Q: What does r²SCAN+rVV10 give for TaCu2Se4 [P-42m, tetragonal]?
A: The (ρλ)_max (worst transport axis) is 42.5 ×10⁻¹⁶ Ω m² and the transport spin polarisation is -38 %.

Task: estimate the r2SCAN result for Ru2CaGeC [Cmcm, orthorhombic].
Answer: (ρλ)_max (worst transport axis) 21.9 ×10⁻¹⁶ Ω m²

Task: estimate the r2SCAN result for Sr2Ga2Al [C2/m].
Answer: (ρλ)_max (worst transport axis) 64.6 ×10⁻¹⁶ Ω m²

Q: What does r2SCAN give for Pt2IrRh2 [Immm, orthorhombic]?
A: The (ρλ)_max (worst transport axis) is 5.48 ×10⁻¹⁶ Ω m².